{"compound": "hexagonal AlC2Nb4P", "space_group": "P-6m2, #187", "method": "SCAN", "unit-cell volume (Z = 1) [Å³]": 113.7}